Simulation summary

* monoclinic AlNi2NaO6 (#10): r2SCAN+U+rVV10 unit cell volume (Z = 4) 435.6 Å³
* orthorhombic CuAuLa2Se4 (#28): SevenNet-0 (machine-learned potential) unit cell volume (16 atoms) 405.2 Å³
* rhombohedral ZrSiC2 (#160): DFT-PBEsol unit cell volume (hexagonal axes, 48 atoms) 630.9 Å³
* monoclinic AuYSrS3 (#11): DFT-r2SCAN unit cell volume (Z = 2) 283.0 Å³
* tetragonal Ga5P4As (#82): DFT-r2SCAN unit cell volume 414.3 Å³, number of formula units Z 2, volume per atom 20.72 Å³
* tetragonal ordered Ga0.5Al0.5P (#115): DFT (LDA) unit cell volume (4 atoms) 79.68 Å³
* rhombohedral TlNaS2 (#166): DFT-PBEsol unit cell volume (hexagonal axes, Z = 3) 262.1 Å³, volume per atom 21.84 Å³
* B1 MgS: DFT-r2SCAN unit cell volume 141.0 Å³, number of formula units Z 4
* tetragonal NbTiC2 (#123): DFT-PBEsol unit cell volume (4 atoms) 41.94 Å³
* cubic Ca2C (#225): DFT-PBEsol unit cell volume (Z = 4) 238.9 Å³, volume per atom 19.91 Å³
* MgZnGe2O6 (R3): MACE-MPA-0 (machine-learned potential) unit cell volume (hexagonal axes, 30 atoms) 296.1 Å³
* rhombohedral GdOH (#166): GAM unit cell volume (hexagonal axes) 252.3 Å³, number of atoms in the cell 18
* hexagonal PtMoTe4 (#187): DFT (LDA) unit cell volume (Z = 1) 144.6 Å³
* orthorhombic TiGeO4 (#65): PBE+U unit cell volume 124.0 Å³, number of atoms in the cell 12
* monoclinic NbTa2TiS8 (#10): HSE06+D3(BJ) unit cell volume (Z = 1) 214.4 Å³
* hexagonal AlZr5Sb3 (#193): SevenNet-l3i5 (machine-learned potential) unit cell volume (Z = 2) 385.9 Å³
* ZrTi2Pd5 (Imm2): PET-OMat-S (machine-learned potential) unit cell volume (32 atoms) 526.1 Å³
* tetragonal MnRbSe2 (#119): AM05 unit cell volume 221.1 Å³, number of formula units Z 2, volume per atom 27.63 Å³
* TbRh2Si2 (I4/mmm): DFT-PBE unit cell volume 165.2 Å³, number of atoms in the cell 10
* cubic NbYCd2O6 (#225): DFT-PBEsol unit cell volume 557.0 Å³, number of formula units Z 4, volume per atom 13.93 Å³
* Ti4Ni2C3 (P-3m1): DFT-r2SCAN unit cell volume (Z = 1) 102.2 Å³
* GeF4 (I-43m): HSE06+D3 unit cell volume (10 atoms) 164.2 Å³
* trigonal SnPb2SSe2 (#156): PET-MAD-S 1.6 (machine-learned potential) unit cell volume (Z = 1) 167.8 Å³, volume per atom 27.96 Å³
* monoclinic NiRhHgMg3 (#5): HISS unit cell volume 214.2 Å³, number of atoms in the cell 12
* rhombohedral MoZrN2 (#166): DFT-PBE unit cell volume (hexagonal axes) 133.2 Å³, number of atoms in the cell 12
* trigonal AlScN2 (#156): revTPSS unit cell volume 100.0 Å³, number of formula units Z 2
* Hf (Fm-3m): PET-MAD-S 1.6 (machine-learned potential) unit cell volume 89.90 Å³, number of atoms in the cell 4
* HgZn3S4 (Cm): r2SCAN+D3(BJ)-ATM unit cell volume 333.1 Å³, number of formula units Z 2, volume per atom 20.82 Å³
* triclinic V2CoO6 (#2): r2SCAN+U unit cell volume (Z = 2) 264.6 Å³
* orthorhombic Ti2GdTlO6 (#31): DFT-r2SCAN unit cell volume (Z = 2) 240.8 Å³, volume per atom 12.04 Å³
* hexagonal VNb2Ta2N5 (#187): PET-OMat-S (machine-learned potential) unit cell volume (Z = 1) 105.9 Å³
* rhombohedral HfMgH4 (#166): DFT-r2SCAN unit cell volume (hexagonal axes) 155.0 Å³, number of atoms in the cell 18